Simulation summary

[r²SCAN+rVV10, for the best-conducting or the mean polarisation] Sc4GaTe3 (scandium gallium telluride) (space group P2/c, #13) (remark: above a zero of ε1 at 0.65 eV that is too damped to count): lowest plasmon energy (best-conducting or mean polarization) = 16.32 eV
[r²SCAN, for the best-conducting or the mean polarisation] Hf11C8Cl6 (space group P3m1, #156) (remark: above a zero of ε1 at 1.93 eV that is too damped to count): lowest plasmon energy (best-conducting or mean polarization) = 21.54 eV
[r²SCAN, for the best-conducting or the mean polarisation] Hf4TiN4 (hafnium titanium nitride) (space group I4/m, #87) (remark: above a zero of ε1 at 4.02 eV that is too damped to count): lowest plasmon energy (best-conducting or mean polarization) = 19.35 eV
[r²SCAN+rVV10, for the best-conducting or the mean polarisation] Ag3SbTe4 (space group C2/m, #12) (remark: above a zero of ε1 at 2.11 eV that is too damped to count): lowest plasmon energy (best-conducting or mean polarization) = 14.87 eV
[r²SCAN, for the best-conducting or the mean polarisation] LaCu2Sn2 (space group P4/nmm) (remark: above a zero of ε1 at 1.53 eV that is too damped to count): lowest plasmon energy (best-conducting or mean polarization) = 13.20 eV
[PBEsol, for the best-conducting or the mean polarisation] La3Hg13 (space group Amm2), wavelength: 350, thickness: 10: lowest plasmon energy (best-conducting or mean polarization) = 10.53 eV
[r²SCAN, for the best-conducting or the mean polarisation] CaPdPb (space group P-62m) (remark: above a zero of ε1 at 0.90 eV that is too damped to count): lowest plasmon energy (best-conducting or mean polarization) = 10.29 eV
[r²SCAN, for the best-conducting or the mean polarisation] TiNb2S9 (titanium niobium sulfide) (space group P21/m, #11) (remark: above a zero of ε1 at 2.45 eV that is too damped to count): lowest plasmon energy (best-conducting or mean polarization) = 21.22 eV
[r²SCAN, for the best-conducting or the mean polarisation] CaZrSe2 (calcium zirconium selenide) (space group R-3m, #166) (remark: above a zero of ε1 at 2.59 eV that is too damped to count): lowest plasmon energy (best-conducting or mean polarization) = 11.62 eV
[r²SCAN, for the best-conducting or the mean polarisation] SrCaF (strontium calcium fluoride) (space group P4/nmm, #129): lowest plasmon energy (best-conducting or mean polarization) = 3.38 eV
[r²SCAN+rVV10, for the best-conducting or the mean polarisation] Hf3ZnN (hafnium zinc nitride) (space group Cmcm, #63) (remark: above a zero of ε1 at 1.53 eV that is too damped to count): lowest plasmon energy (best-conducting or mean polarization) = 16.91 eV
[r²SCAN, for the best-conducting or the mean polarisation] Mg-In compound Mg4In3 (space group Immm, #71): lowest plasmon energy (best-conducting or mean polarization) = 11.68 eV